a dielectric-dependent hybrid+SOC gives β-Al0.75Ga1.25O3/β-Ga2O3 on β-Al0.75Ga1.25O3(001) (remark: this method failed a lab check: barrier for holes) a hole barrier from the first layer into the second of -0.039 eV.